Calculated properties

## FeBSe3 (space group Pnma)
r2SCAN+rVV10 results
total magnetic moment: 0.00 μB/formula unit

## LiPN2 (space group I-42d)
r2SCAN+rVV10 results
magnetic moment per formula unit: 0.00 μB

## Sr6In2O (strontium indium oxide) (space group Fm-3m)
DFT-r2SCAN results
net magnetic moment: 1.34 μB per formula unit

## NbCo3 (space group Fmmm)
DFT (LDA) results
remark: another spin order may be lower
magnetic moment: 1.29 μB per formula unit

## chalcopyrite CaGeN2
DFT-HSE06 results
net magnetic moment: 0.00 μB/formula unit

## K2NiF4-type Rb2MnF4
DFT (LDA) results
total magnetic moment: 0.00 μB/formula unit

## MnIrO4 (space group P2/m)
MS-B86bl results
remark: doubtful; another spin order may be lower
total spin moment per formula unit: 2.08 μB

## Ba3SrTi4O12 (barium strontium titanium oxide) (space group I4mm)
DFT-r2SCAN results
total magnetic moment: 0.00 μB per formula unit

## Na2W2O7 (sodium tungsten oxide) (space group Pnma)
DFT-r2SCAN results
net magnetic moment: 0.00 μB per formula unit

## Sr2AlCrO5 (strontium aluminum chromium oxide) (space group Ima2)
DFT-r2SCAN results
total magnetic moment: 0.00 μB/formula unit

## Lu16Bi15MoO48 (lutetium bismuth molybdenum oxide) (space group R3)
DFT-r2SCAN results
remark: the magnetic order is undecided
magnetic moment per formula unit: 3.00 μB

## perovskite NdRhO3 (space group Pnma)
DFT-r2SCAN results
remark: 4f moments left out
magnetic moment: 0.00 μB/formula unit

## Rh4CuCd5 intermetallic (space group P4/m)
DFT-r2SCAN results
net magnetic moment per f.u.: 0.00 Bohr magnetons

## Y4Be3O9 (yttrium beryllium oxide) (space group R3)
DFT-r2SCAN results
net magnetic moment per f.u.: 0.00 Bohr magnetons

## TlNpO3 (space group P4/mbm)
DFT-r2SCAN results
total magnetic moment per formula unit: 2.0 μB

## CaCoAuSi2 (calcium cobalt gold silicide) (space group I-4m2)
DFT-HSE06 results
remark: another spin order may be lower
total magnetic moment: 1.94 μB per formula unit